DFT (r2SCAN) run on TaHf2C3 (P-3m1) finished: resistivity times mean free path, ρλ (in the basal plane) = 13.50 10⁻¹⁶ Ω m², resistivity times mean free path, ρλ (along c) = 15.32 10⁻¹⁶ Ω m², Poisson's ratio (Hill average) = 0.189, longitudinal speed of sound in a polycrystal = 6.535 km/s, transverse speed of sound in a polycrystal = 4.049 km/s, elastic Debye temperature = 581.0 K